Simulation summary

r2SCAN shifted to the HSE06 gap gives samarium borate (SmBO3) (P-1) a n(0) of 1.81, an electronic dielectric constant of 3.28, a refractive index n (λ = 589 nm) of 1.83, a birefringence Δn at long wavelengths of 0.103, a 589 nm birefringence of 0.108 and a reciprocal dispersive power of 59.
r2SCAN+rVV10 shifted to the HSE06 gap predicts that Ba2SeBr2 (R-3m) has a n(0) of 1.91, an electronic dielectric constant of 3.63, a refractive index n (λ = 589 nm) of 1.97, a birefringence Δn at long wavelengths of 0.048, a 589 nm birefringence of 0.056 and a reciprocal dispersive power of 21.
r2SCAN shifted to the HSE06 gap gives TiTl2Br2F4 (I4/mmm) a n(0) of 1.95, an electronic dielectric constant of 3.79, a refractive index n (λ = 589 nm) of 2.01, a birefringence Δn at long wavelengths of 0.006, a 589 nm birefringence of 0.010 and a reciprocal dispersive power of 19.
r2SCAN+U shifted to the HSE06 gap gives AlNiNa2O4 (P2/m) a n(0) of 2.13, an electronic dielectric constant of 4.55, a refractive index n (λ = 589 nm) of 2.91, a birefringence Δn at long wavelengths of 0.510, a 589 nm birefringence of 1.838 and a direct absorption edge (α = 1 μm⁻¹) of 2.13 eV.
r2SCAN+U shifted to the HSE06 gap predicts that TiCrY2O6 (P21/c) has a n(0) of 2.15, an electronic dielectric constant of 4.63, a refractive index n (λ = 589 nm) of 2.24, a birefringence Δn at long wavelengths of 0.020, a 589 nm birefringence of 0.028 and a direct absorption edge (α = 1 μm⁻¹) of 2.47 eV.
r2SCAN+U+rVV10 shifted to the HSE06 gap predicts that V3Rb2Cl8 (C2/m) has a n(0) of 1.69, an electronic dielectric constant of 2.87, a refractive index n (λ = 589 nm) of 1.72, a birefringence Δn at long wavelengths of 0.012, a 589 nm birefringence of 0.015 and a reciprocal dispersive power of 43.
r2SCAN+rVV10 shifted to the HSE06 gap gives C10H17NO (P-1) a n(0) of 1.71, an electronic dielectric constant of 2.91, a refractive index n (λ = 589 nm) of 1.75, a birefringence Δn at long wavelengths of 0.334, a 589 nm birefringence of 0.407 and a reciprocal dispersive power of 22.
r2SCAN shifted to the HSE06 gap predicts that YbMgCdP2 (P3m1) has a n(0) of 3.22, an electronic dielectric constant of 10.4, a refractive index n (λ = 589 nm) of 2.98, a birefringence Δn at long wavelengths of 0.280, a 589 nm birefringence of 0.506 and a direct absorption edge (α = 1 μm⁻¹) of 1.47 eV.
r2SCAN+rVV10 shifted to the HSE06 gap predicts that InK3Rb2Br6 (C2/m) has a n(0) of 1.73, an electronic dielectric constant of 2.99, a refractive index n (λ = 589 nm) of 1.78, a birefringence Δn at long wavelengths of 0.007, a 589 nm birefringence of 0.007 and a reciprocal dispersive power of 22.
r2SCAN+rVV10 shifted to the HSE06 gap gives C9H14BrN (P21) a n(0) of 1.70, an electronic dielectric constant of 2.89, a refractive index n (λ = 589 nm) of 1.73, a birefringence Δn at long wavelengths of 0.126, a 589 nm birefringence of 0.141 and a reciprocal dispersive power of 30.
r2SCAN shifted to the HSE06 gap + spin-orbit coupling gives Bi3CeTl3S8 (R-3m) a n(0) of 3.25, an electronic dielectric constant of 10.6, a refractive index n (λ = 589 nm) of 4.01, a birefringence Δn at long wavelengths of 0.037, a 589 nm birefringence of 0.018 and a direct absorption edge (α = 1 μm⁻¹) of 1.41 eV.
r2SCAN shifted to the HSE06 gap gives NbSr2Li3N4 (Pnnm) a n(0) of 2.30, an electronic dielectric constant of 5.29, a refractive index n (λ = 589 nm) of 2.42, a birefringence Δn at long wavelengths of 0.071, a 589 nm birefringence of 0.096 and a reciprocal dispersive power of 15.
r2SCAN shifted to the HSE06 gap predicts that Hf2SrBa2O7 (I4/mmm) has a n(0) of 1.96, an electronic dielectric constant of 3.84, a refractive index n (λ = 589 nm) of 1.99, a birefringence Δn at long wavelengths of 0.022, a 589 nm birefringence of 0.024 and a reciprocal dispersive power of 41.
r2SCAN shifted to the HSE06 gap predicts that RaNaBS3 (C2/m) has a n(0) of 2.06, an electronic dielectric constant of 4.26, a refractive index n (λ = 589 nm) of 2.14, a birefringence Δn at long wavelengths of 0.222, a 589 nm birefringence of 0.260 and a reciprocal dispersive power of 20.
r2SCAN+U shifted to the HSE06 gap gives FeMoF5 (C2/c) a n(0) of 1.56, an electronic dielectric constant of 2.42, a refractive index n (λ = 589 nm) of 1.57, a birefringence Δn at long wavelengths of 0.029, a 589 nm birefringence of 0.033 and a reciprocal dispersive power of 45.
r2SCAN+U+rVV10 shifted to the HSE06 gap gives FeCu2I4 (I-42m) a n(0) of 2.21, an electronic dielectric constant of 4.89, a refractive index n (λ = 589 nm) of 2.35, a birefringence Δn at long wavelengths of 0.012, a 589 nm birefringence of 0.049 and a direct absorption edge (α = 1 μm⁻¹) of 2.53 eV.
r2SCAN shifted to the HSE06 gap gives Mg4PuN5 (I4/m) a n(0) of 2.75, an electronic dielectric constant of 7.54, a refractive index n (λ = 589 nm) of 3.10, a birefringence Δn at long wavelengths of 0.102, a 589 nm birefringence of 0.017 and a direct absorption edge (α = 1 μm⁻¹) of 2.46 eV.
r2SCAN shifted to the HSE06 gap gives UCa2Li2S6 (C2/m) a n(0) of 2.30, an electronic dielectric constant of 5.30, a refractive index n (λ = 589 nm) of 2.50, a birefringence Δn at long wavelengths of 0.087, a 589 nm birefringence of 0.110 and a direct absorption edge (α = 1 μm⁻¹) of 2.59 eV.
r2SCAN+rVV10 shifted to the HSE06 gap gives InBa2Se4 (P-1) a n(0) of 2.36, an electronic dielectric constant of 5.58, a refractive index n (λ = 589 nm) of 2.53, a birefringence Δn at long wavelengths of 0.058, a 589 nm birefringence of 0.091 and a direct absorption edge (α = 1 μm⁻¹) of 2.34 eV.
r2SCAN+rVV10 shifted to the HSE06 gap gives Zn(H2PO2)2 (Pmma) a n(0) of 1.64, an electronic dielectric constant of 2.68, a refractive index n (λ = 589 nm) of 1.66, a birefringence Δn at long wavelengths of 0.006, a 589 nm birefringence of 0.007 and a reciprocal dispersive power of 55.
r2SCAN+rVV10 shifted to the HSE06 gap gives NpBaCl6 (R-3) a n(0) of 1.74, an electronic dielectric constant of 3.02, a refractive index n (λ = 589 nm) of 1.77, a birefringence Δn at long wavelengths of 0.004, a 589 nm birefringence of 0.003 and a reciprocal dispersive power of 35.
r2SCAN shifted to the HSE06 gap gives NbPdCa2O6 (P21/m) a n(0) of 2.64, an electronic dielectric constant of 6.95, a refractive index n (λ = 589 nm) of 3.76, a birefringence Δn at long wavelengths of 0.386, a 589 nm birefringence of 2.057 and a direct absorption edge (α = 1 μm⁻¹) of 1.86 eV.
r2SCAN shifted to the HSE06 gap predicts that Al11AgO17 (Cmcm) has a n(0) of 1.65, an electronic dielectric constant of 2.73, a refractive index n (λ = 589 nm) of 1.67, a birefringence Δn at long wavelengths of 0.014, a 589 nm birefringence of 0.017 and a reciprocal dispersive power of 68.
r2SCAN+rVV10 shifted to the HSE06 gap predicts that C11H23Cl2NSi2Ti (P-1) has a n(0) of 1.74, an electronic dielectric constant of 3.02, a refractive index n (λ = 589 nm) of 1.78, a birefringence Δn at long wavelengths of 0.046, a 589 nm birefringence of 0.058 and a reciprocal dispersive power of 22.